First-principles data

Calculations on Y2VTe5 (C2/m) with r²SCAN+rVV10 yield a unit-cell volume (32 atoms) of 1011 Å³ and a volume per atom of 31.60 Å³.

With LDA, we obtain for Al4CuCo2Ru (No. 166) a unit-cell volume (hexagonal axes, 24 atoms) of 285.2 Å³.

With r²SCAN+rVV10, we obtain for cuprite-type Ag2O a unit-cell volume of 105.7 Å³ and a number of atoms in the cell of 6.

With r²SCAN+rVV10, we obtain for alpha-NbO2 a unit-cell volume (96 atoms) of 1121 Å³.

Calculations on 1T-VTe2 (No. 164) with PBE+D3(BJ) yield a unit-cell volume (3 atoms) of 70.28 Å³.

Calculations on Pt2Ti2Mg (No. 127) with r²SCAN yield a unit-cell volume of 168.6 Å³ and a number of formula units Z of 2.

With r²SCAN+rVV10, we obtain for Al2BiO5 (No. 26) a unit-cell volume (32 atoms) of 338.6 Å³.

With r²SCAN+U+rVV10, we obtain for Mn4NCl5 (No. 82) a unit-cell volume of 481.4 Å³, a number of formula units Z of 2 and a volume per atom of 24.07 Å³.